{"compound": "Cu2MgTiS4", "space_group": "#121", "system": "Al_Ti, Δμ at the growth limit of lowest defect ΔHf", "method": "r²SCAN with HSE06 band edges", "formation energy for EF in the middle of the band gap [eV]": -0.20}